Computed values

1. Co₃O₈Te (R3̄m): r²SCAN+U+rVV10 mean Co on-site force constant 498 N/m, mean Te on-site force constant 649 N/m, mean O on-site force constant 256 N/m
2. Ag₂BaTe₂ (Pnma), (210)-oriented surface, top layer 2 Ag, then Ba, from the bulk band edges: DFT-HSE06 conduction band minimum below the vacuum level 2.9 eV
3. Co₃MnO₈ (R3̄m): r²SCAN + SOC orbital contribution to the Co magnetic moment with spins oriented along [0.37 0.74 1] 0.013 Bohr magnetons, orbital contribution to the Mn magnetic moment with spins oriented along [0.37 0.74 1] -0.016 Bohr magnetons, orbital moment of Co for a-axis magnetisation 0.059 Bohr magnetons, orbital moment of Mn for a-axis magnetisation -0.014 Bohr magnetons
4. BiSbTe2Cl2 (Pm): GLLB-SC theoretical energy gap 2.1 eV